C15H18ClNO2 (P-1) by r2SCAN+rVV10 -> electrons per atom (filled shells, N 2p) 3.7, band centre from the valence band top (filled shells, N 2p) -5.81 eV, electrons per atom (filled shells, Cl 3p) 5.1, band centre from the valence band top (filled shells, Cl 3p) -3.41 eV
Y2Rh3PtGa4 intermetallic (P-4m2) by DFT (r2SCAN) -> electrons per atom (filled shells, Y 4d) 1.8, band centre from the Fermi level (filled shells, Y 4d) -2.75 eV, electrons per atom (filled shells, Rh 4d) 8.4, band centre from the Fermi level (filled shells, Rh 4d) -2.64 eV, electrons per atom (filled shells, Pt 5d) 8.9, band centre from the Fermi level (filled shells, Pt 5d) -3.90 eV
GeLi2PbSe4 (Cm) by DFT (r2SCAN) -> electrons per atom (filled shells, Pb 6s) 1.9, band centre from the valence band top (filled shells, Pb 6s) -7.28 eV, electrons per atom (filled shells, Pb 6p) 1.5, electrons per atom (filled shells, Ge 4s) 1.3, band centre from the valence band top (filled shells, Ge 4s) -9.31 eV, electrons per atom (filled shells, Ge 4p) 2.3
PoRa3Se2 (P-3m1) by r2SCAN+rVV10 -> electrons per atom (filled shells, Po 6p) 5.4, band centre from the valence band top (filled shells, Po 6p) -0.71 eV, electrons per atom (filled shells, Se 4p) 5.5, band centre from the valence band top (filled shells, Se 4p) -1.36 eV
Cs2CuAmBr6 (Fm-3m) by r2SCAN+rVV10 -> electrons per atom (filled shells, Cs 5p) 6.0, band centre from the Fermi level (filled shells, Cs 5p) -8.28 eV, electrons per atom (filled shells, Cu 3d) 9.7, band centre from the Fermi level (filled shells, Cu 3d) -1.41 eV, electrons per atom (filled shells, Am 6d) 1.9, electrons per atom (filled shells, Am 5f) 6.5
NbRh2Cu intermetallic (P4/mmm) by DFT (r2SCAN) -> electrons per atom (filled shells, Nb 4d) 4.1, band centre from the Fermi level (filled shells, Nb 4d) -3.80 eV, electrons per atom (filled shells, Rh 4d) 8.3, band centre from the Fermi level (filled shells, Rh 4d) -3.31 eV, electrons per atom (filled shells, Cu 3d) 9.7, band centre from the Fermi level (filled shells, Cu 3d) -3.32 eV
ZrPdCuIn intermetallic (F-43m) by DFT (r2SCAN) -> electrons per atom (filled shells, Zr 4d) 3.1, band centre from the Fermi level (filled shells, Zr 4d) -2.35 eV, electrons per atom (filled shells, Pd 4d) 9.2, band centre from the Fermi level (filled shells, Pd 4d) -3.54 eV, electrons per atom (filled shells, Cu 3d) 9.7, band centre from the Fermi level (filled shells, Cu 3d) -3.16 eV
Hf3PdAl3Si2 (hafnium palladium aluminum silicide) (P-62m) by DFT (r2SCAN) -> electrons per atom (filled shells, Si 3p) 2.9, band centre from the Fermi level (filled shells, Si 3p) -4.01 eV
AsPTiZr (P-6m2) by DFT (r2SCAN) -> electrons per atom (filled shells, Zr 4d) 3.1, band centre from the Fermi level (filled shells, Zr 4d) -3.06 eV, electrons per atom (filled shells, Ti 3d) 2.9, band centre from the Fermi level (filled shells, Ti 3d) -2.52 eV, electrons per atom (filled shells, As 4s) 1.6, band centre from the Fermi level (filled shells, As 4s) -11.25 eV
As3SSc8Te4 (R-3m) by DFT (r2SCAN) -> electrons per atom (filled shells, Sc 3d) 1.9, band centre from the Fermi level (filled shells, Sc 3d) -2.92 eV, electrons per atom (filled shells, As 4s) 1.6, band centre from the Fermi level (filled shells, As 4s) -11.63 eV, electrons per atom (filled shells, As 4p) 4.1, band centre from the Fermi level (filled shells, As 4p) -3.54 eV
Y3CuSnS7 (yttrium copper tin sulfide) (P63) by DFT (r2SCAN) -> electrons per atom (filled shells, S 3p) 4.7, band centre from the valence band top (filled shells, S 3p) -2.66 eV
Ba2PdAgSb2 (barium palladium silver antimonide) (P-6m2) by r2SCAN+rVV10 -> electrons per atom (filled shells, Sb 5s) 1.7, band centre from the Fermi level (filled shells, Sb 5s) -8.94 eV, electrons per atom (filled shells, Sb 5p) 4.4, band centre from the Fermi level (filled shells, Sb 5p) -1.83 eV
C9H13F6N2O2PRu (P1) by r2SCAN+rVV10 -> electrons per atom (filled shells, N 2p) 4.0, band centre from the valence band top (filled shells, N 2p) -6.01 eV, electrons per atom (filled shells, H 1s) 0.6, band centre from the valence band top (filled shells, H 1s) -6.41 eV, electrons per atom (filled shells, Ru 4d) 6.6, band centre from the valence band top (filled shells, Ru 4d) -1.27 eV
La5Ir2Sb (I4/mcm) by DFT (r2SCAN) -> electrons per atom (filled shells, Sb 5s) 1.5, band centre from the Fermi level (filled shells, Sb 5s) -9.43 eV, electrons per atom (filled shells, Sb 5p) 3.7, band centre from the Fermi level (filled shells, Sb 5p) -2.67 eV
MoO11P3Pb2 (P21/c) by r2SCAN+U -> electrons per atom (filled shells, Pb 6s) 1.9, band centre from the valence band top (filled shells, Pb 6s) -5.74 eV, electrons per atom (filled shells, Pb 6p) 0.8, band centre from the valence band top (filled shells, Pb 6p) -4.46 eV, electrons per atom (filled shells, Mo 4d) 4.0, band centre from the valence band top (filled shells, Mo 4d) -2.52 eV
TiAuGa (Immm) by DFT (r2SCAN) -> electrons per atom (filled shells, Ti 3d) 2.9, band centre from the Fermi level (filled shells, Ti 3d) -1.85 eV, electrons per atom (filled shells, Au 5d) 9.5, band centre from the Fermi level (filled shells, Au 5d) -5.66 eV, electrons per atom (filled shells, Ga 4s) 1.2, band centre from the Fermi level (filled shells, Ga 4s) -7.40 eV
MnNb4C2S4 (P2/m) by DFT (r2SCAN) -> electrons per atom (filled shells, Mn 3d) 5.3, band centre from the Fermi level (filled shells, Mn 3d) -3.81 eV, electrons per atom (filled shells, Nb 4d) 4.0, electrons per atom (filled shells, C 2p) 3.2, band centre from the Fermi level (filled shells, C 2p) -4.68 eV, electrons per atom (filled shells, S 3p) 4.6
Co3RhGa4 intermetallic (Pmmm) by DFT (r2SCAN) -> electrons per atom (filled shells, Ga 4p) 2.3, band centre from the Fermi level (filled shells, Ga 4p) -4.63 eV
Pt3Au7 intermetallic (C2/m) by DFT (r2SCAN) -> electrons per atom (filled shells, Pt 5d) 9.2, band centre from the Fermi level (filled shells, Pt 5d) -2.32 eV, electrons per atom (filled shells, Au 5d) 9.7, band centre from the Fermi level (filled shells, Au 5d) -4.11 eV
terbium iron garnet (Tb3Fe5O12) (Ia-3d) by r2SCAN+U -> electrons per atom (filled shells, Tb 5d) 1.2, band centre from the valence band top (filled shells, Tb 5d) -3.26 eV, electrons per atom (filled shells, Fe 3d) 5.7, band centre from the valence band top (filled shells, Fe 3d) -5.32 eV, electrons per atom (filled shells, O 2p) 5.1, band centre from the valence band top (filled shells, O 2p) -2.65 eV
PdAu2Zn4 intermetallic (Cmmm) by DFT (r2SCAN) -> electrons per atom (filled shells, Pd 4d) 9.6, band centre from the Fermi level (filled shells, Pd 4d) -3.12 eV, electrons per atom (filled shells, Au 5d) 9.8, band centre from the Fermi level (filled shells, Au 5d) -5.30 eV, electrons per atom (filled shells, Zn 3d) 10, band centre from the Fermi level (filled shells, Zn 3d) -7.59 eV
Y3IrGa3 intermetallic (C2/m) by DFT (r2SCAN) -> electrons per atom (filled shells, Ga 4p) 2.4, band centre from the Fermi level (filled shells, Ga 4p) -2.15 eV
Ba11Bi10 (I4/mmm) by r2SCAN+rVV10 -> electrons per atom (filled shells, Ba 5p) 6.0, band centre from the Fermi level (filled shells, Ba 5p) -13.93 eV, electrons per atom (filled shells, Bi 6s) 1.9, band centre from the Fermi level (filled shells, Bi 6s) -10.09 eV, electrons per atom (filled shells, Bi 6p) 4.5, band centre from the Fermi level (filled shells, Bi 6p) -1.57 eV
Rb2NaAlSb2 (rubidium sodium aluminum antimonide) (Ibam) by r2SCAN+rVV10 -> electrons per atom (filled shells, Rb 4p) 6.0, band centre from the valence band top (filled shells, Rb 4p) -12.00 eV, electrons per atom (filled shells, Al 3p) 2.0, electrons per atom (filled shells, Sb 5s) 1.6, band centre from the valence band top (filled shells, Sb 5s) -8.30 eV, electrons per atom (filled shells, Sb 5p) 4.3